Computed values

Calculations on Mg2Zr3TaN6 (C2/m) with DFT (r2SCAN) yield a reflection dip wavelength λ_dip of 470 nm and a reflectance at the dip of 11 %.